HSE predicts that MoNbZr (Imma) (remark: doubtful: it includes the strain energy of another functional's geometry) has a ΔEf of -0.07 eV per atom. r²SCAN gives orthorhombic perovskite potassium cadmium fluoride a K 3p orbital occupancy per atom of 6.0, a barycentre of the filled part of the K 3p band referenced to the valence band edge Ev of -10.43 eV, a Cd 4d orbital occupancy per atom of 9.9, a barycentre of the filled part of the Cd 4d band referenced to the valence band edge Ev of -5.10 eV, a F 2p orbital occupancy per atom of 5.8 and a barycentre of the filled part of the F 2p band referenced to the valence band edge Ev of -1.87 eV. r2SCAN+rVV10 predicts that Mg5HgBr12 (C2/m) has a minimum magnesium–bromine bond distance d_min of 2.67 Å and a minimum mercury–bromine bond distance d_min of 2.81 Å. HSE predicts that the (100) face of AgNaN₂O₄ (Fdd2) (7.7 Å film) has a surface ionization potential (IP) of 6.56 eV. r²SCAN gives GaRhCaGe₂ (I4̄m2) a plasma frequency ωp of 4.01 eV, a Fermi-surface rms average of vF of 6.16 ×10⁵ m/s, a resistivity–mean free path product (ρλ) of 19.9 ×10⁻¹⁶ Ω m², an ωp,min of 3.23 eV, a maximum Drude plasma frequency of 4.35 eV and a ρ0λ along the best axis of 17.0 ×10⁻¹⁶ Ω m². r2SCAN with HSE06 band edges predicts that Zn on Pd's site in Sr3ZnPdO6 (R-3c) (in the growth that favours it most) has a formation energy with the Fermi level at midgap of 1.41 eV. r²SCAN gives Sc₂Na₂Sb₂O (I4/mmm) a ΔEf of -1.54 eV per atom. r2SCAN+rVV10 predicts that ordered K₁.₅Li₁.₅As (R3̄m) has a mean atomic volume of 27.9 A^3/atom. r²SCAN predicts that Ag₆PtPd₅ (Immm) has a minimum palladium–platinum bond distance d_min of 2.78 Å, a closest Ag–Ag contact distance of 2.80 Å and a closest Pd–Pd contact distance of 2.81 Å. r²SCAN predicts that Tl4MoO5 (I-4) has a ΔEf of -1.35 eV per atom. GGA-PBEsol predicts that Sn₃AuSr (I4mm) has a wavenumber of the lowest-lying optical phonon at the Brillouin zone centre (negative if imaginary) of 35.74 cm-1, a phonon resistivity ρph perpendicular to c at room temperature of 23.01 uOhm cm, a phonon-limited electrical resistivity ρc at room temperature of 116.4 uOhm cm, an e-ph coupling constant of 0.618 and an electronic mean free path ℓ at room temperature of 6.989 nm. HSE12 predicts that Ga₂Al₂SSe₅ (P3̄m1) (remark: doubtful) has a computed band-gap energy of 0.57 eV. r2SCAN+U predicts that MgCo2O3 (I4/mmm) has a magnetization M of 0.00 Bohr magnetons per atom. GGA-PBEsol gives CdCa₂O₃ (P3̄m1) a bulk modulus of 124 GPa. GGA-PBEsol predicts that NiPtFe₄ (P6/mmm) (-1% biaxial strain in the (0001) plane) has a density of states N(E) averaged over approximately EF ± 0.2 eV of 1.264 states/eV per atom, a degree of spin polarisation around EF of 32.61 %, a maximum local spin moment of 1.738 Bohr magnetons, an orbital magnetic moment of the most magnetic element of 0.040 Bohr magnetons, an E(ε) − E(0) of 3.694 meV atom⁻¹ and a mean biaxial stress (tension positive) of -5.042 GPa. r²SCAN gives Rb₃P₆N₁₁ (P4₁32) a maximum polar-mode LO frequency ωLO of 1257 cm-1. r2SCAN+rVV10 gives R-3m Bi3Se4(0001) on P4/nmm WO3(001) a shortest interatomic distance across the interface of 2.25 Å and an interface dipole of -1.68 eV. HSE gives MgHgS2 (I-42d) a mean atomic volume of 24.2 A^3/atom. r²SCAN gives Be₄LiBN₄ (Pmmn) a bulk modulus of 214 GPa. r²SCAN predicts that AlVNb₆ (Cmmm) has a spectral width of the hyperbolic regime of 0.00 eV and a mean ε2 over 800–2500 nm (interband only, no Drude term) of 63. r²SCAN predicts that GaAgV₄C₂ (P6̄m2) has an interband imaginary permittivity ε″ at 3 eV of 15 and an interband imaginary permittivity ε″ at 5 eV of 11. r²SCAN predicts that Ni₄YSb₂ (I4/mcm) has a bulk modulus of 142 GPa. r2SCAN with HSE06 band edges gives the point defect Li_Sr in beta-strontium cyanamide (in the growth that favours it most) (remark: further charges may be stable) a formation energy at the VBM for charge state 0 of 2.93 eV and a formation energy at the VBM for charge state -1 of 4.21 eV. r²SCAN gives Ru₆NbSc₅ (Immm) a resistivity–mean free path product along the worst axis of 10.7 ×10⁻¹⁶ Ω m².